r²SCAN+U gives tetragonal La₃YCr₄O₁₆ in P4̄m2 a calculated band gap of 0.39 eV.